We ran r²SCAN on Al(001) contact on Si(001) with interfacial Si replaced by N (1.69 x 10^14 cm^-2) (remark: another sort of site lies lower; the contact is strongly strained; a lone dopant may differ; an idealized interface; this method failed its lab check) and found that its interstitial energy in the aluminum interior with respect to the main interface site is 0.12 eV. We ran r²SCAN on substitutional B at the SiO2/Si(110) interface, Si site, abrupt interface model (1.59 x 10^14 cm^-2) (remark: a nearly equal site gives another shift; energies inside the insulator are largely the cost of charging the slab; an idealized interface; this method failed its lab check) and found that its ΔE (substituting for O in bulk SiO2, relative to the main interface site) is 2.60 eV. When W_Ni at the NiSi2(110)/Si(110) interface (1.59 x 10^14 cm^-2) is calculated with HSE06 (remark: another sort of site lies lower; a nearly equal site gives another shift; an idealized interface; the same calculation in r2SCAN failed its lab check), the energy with respect to the main interfacial site when replacing nickel in the first atomic layer of NiSi2 is 0.24 eV, the interstitial site energy at the interface, referenced to the main interface site is -0.32 eV, the E_rel (Ni site, NiSi2 atomic layer 2, main interface site = 0) is 0.00 eV and the ΔE (substituting for Ni in bulk NiSi2, relative to the main interface site) is -0.32 eV. When NiGe(101)/Ge(111) interface with C substituted for Ge (1.79 x 10^14 cm^-2) is calculated with HSE06 (remark: another sort of site lies lower; a lone dopant may differ; an idealized interface; the same calculation in r2SCAN failed its lab check), the ΔE vs. main interface site (Ge site, Ge interior) is 0.42 eV, the site energy when replacing a host atom in the third germanium atomic layer, with the main interface site taken as zero is 0.17 eV, the energy with respect to the main interfacial site when replacing germanium in the first atomic layer of NiGe is 0.00 eV, the interstitial site energy at the interface, referenced to the main interface site is -0.46 eV and the ΔE (substituting for Ge in bulk NiGe, relative to the main interface site) is 1.10 eV. When substitutional Ga on Ge or Si sites at the Si0.5Ge0.5/Si(111) interface (1.95 x 10^14 cm^-2) is calculated with r²SCAN (remark: the alloy is an ordered stand-in), the E_rel (Si site, Si0.5Ge0.5 atomic layer 2, main interface site = 0) is 0.00 eV, the ΔE (substituting for Ge in bulk Si0.5Ge0.5, relative to the main interface site) is -0.02 eV and the ΔE (substituting for Si in bulk Si0.5Ge0.5, relative to the main interface site) is -0.05 eV. When Mg replacing Al or Ga at the interface of AlAs grown on GaAs(001) (1.56 x 10^14 cm^-2) is calculated with HSE06, the ΔE (substituting for Ga in bulk GaAs, relative to the main interface site) is -0.04 eV, the E_rel (Ga site, GaAs atomic layer 2, main interface site = 0) is 0.00 eV, the energy with respect to the main interfacial site when replacing aluminum in the first atomic layer of AlAs is 0.00 eV and the ΔE (substituting for Al in bulk AlAs, relative to the main interface site) is 0.09 eV. When TiSi(001)/Si(111) interface with Sb substituted for Si (1.95 x 10^14 cm^-2) is calculated with r²SCAN (remark: the contact is strongly strained; an idealized interface; this method failed its lab check), the ΔE vs. main interface site (Si site, Si interior) is 0.96 eV, the energy change on moving the solute from the main interface site to a substitutional site in the 6th Si atomic layer is 0.91 eV, the site energy when replacing a host atom in the third silicon atomic layer, with the main interface site taken as zero is 0.70 eV, the site energy when replacing a host atom in the second silicon atomic layer, with the main interface site taken as zero is 0.39 eV, the energy with respect to the main interfacial site when replacing Si in the first atomic layer of silicon is 0.00 eV and the energy with respect to the main interfacial site when replacing silicon in the first atomic layer of TiSi is 0.26 eV. When P in place of Ge or Si at the interface of PtSi(110) on Si0.5Ge0.5(111) (1.25×10¹⁴ per cm²) is calculated with r²SCAN (remark: a lone dopant may differ; an idealized interface; this method failed its lab check), the ΔE (substituting for Ge in bulk Si0.5Ge0.5, relative to the main interface site) is 1.18 eV, the ΔE (substituting for Si in bulk Si0.5Ge0.5, relative to the main interface site) is 1.21 eV, the energy at the Ge site in the sixth atomic layer of Si0.5Ge0.5 relative to the main interface site is 0.92 eV, the energy difference (Ge site in the 3rd atomic plane of Si0.5Ge0.5 minus main interface site) is 0.51 eV, the energy with respect to the main interfacial site when replacing silicon in the first atomic layer of Si0.5Ge0.5 is 0.23 eV and the energy with respect to the main interfacial site when replacing germanium in the first atomic layer of Si0.5Ge0.5 is 0.31 eV. We ran HSE06 on substitutional Pb on Ge or Si sites at the Si0.75Ge0.25/Si(001) interface (1.69 x 10^14 cm^-2) (remark: the alloy is an ordered stand-in) and found that its ΔE vs. main interface site (Si site, Si interior) is 0.03 eV, its site energy when replacing a host atom in the third silicon atomic layer, with the main interface site taken as zero is 0.00 eV, its site energy when replacing a host atom in the second silicon atomic layer, with the main interface site taken as zero is 0.00 eV and its ΔE (substituting for Si in bulk Si0.75Ge0.25, relative to the main interface site) is 0.01 eV.